First-principles data

Calculations on Ca2Ti3PbO10 (P-1) with LDA+U (remark: doubtful: it includes the strain energy of another functional's geometry) yield a mixing energy relative to CaTi2O5 and CaPb2O5 in the P-1 structure of 32.06 meV per atom.